Crystal & Symmetry & Functional & Result \\
\hline
tetragonal Cu$_3$LaO$_6$ & P4/mmm & DFT (r2SCAN) & total magnetic moment 0.00 μB/formula unit \\
rhombohedral Pd$_4$Na$_2$As$_2$Cl & R$\bar{3}$m & DFT (r2SCAN) & total magnetic moment 0.00 μB per formula unit \\